[r²SCAN+rVV10 and r²SCAN] Ag1 Al1 Se4 Si1 (I-4, tetragonal): strongest infrared line = 347 cm-1, strongest infrared line's intensity = 760 km/mol, total infrared intensity = 2054 km/mol, highest polar longitudinal frequency = 447 cm-1
[r²SCAN+rVV10 and r²SCAN] Mg1 Te2 Zn1 (Pmn21, orthorhombic): strongest infrared line = 254 cm-1, strongest infrared line's intensity = 185 km/mol, total infrared intensity = 813 km/mol, highest polar longitudinal frequency = 286 cm-1